crystal	space group	theory	result
Na1 Np1 O8 S1 W1	C2	r2SCAN meta-GGA	nearest neighbours (S–O) 1.49 Å; nearest neighbours (W–O) 1.78 Å; nearest neighbours (Np–O) 2.39 Å; nearest neighbours (Na–O) 2.45 Å
Ba1 La1 Sn3	Cmcm	r2SCAN meta-GGA	nearest neighbours (Sn–Sn) 2.83 Å; nearest neighbours (La–Sn) 3.28 Å; nearest neighbours (Ba–Sn) 3.69 Å
Ti5VC4	C2/m	r2SCAN meta-GGA	nearest neighbours (Ti–C) 2.05 Å; nearest neighbours (V–C) 2.14 Å
monoclinic thallous perrhenate	-	r2SCAN meta-GGA	nearest neighbours (Re–O) 1.73 Å; nearest neighbours (Tl–O) 2.83 Å
Al1 Cu1 O8 W2	P2/c	r2SCAN meta-GGA	nearest neighbours (W–O) 1.80 Å; nearest neighbours (Al–O) 1.89 Å; nearest neighbours (Cu–O) 2.01 Å
Al1 Au4 Ga3 Y2	P4̄m2	r2SCAN meta-GGA	nearest neighbours (Au–Ga) 2.46 Å; nearest neighbours (Au–Al) 2.57 Å; nearest neighbours (Y–Ga) 3.24 Å
Br12 Pu7 Sb1	R3̄	r2SCAN+U	nearest neighbours (Pu–Br) 3.02 Å; nearest neighbours (Pu–Sb) 3.14 Å
Ce2 P6 Sr3 Th1	C2/m	r2SCAN+rVV10	nearest neighbours (Ce–P) 2.87 Å; nearest neighbours (Th–P) 2.90 Å; nearest neighbours (Sr–P) 3.09 Å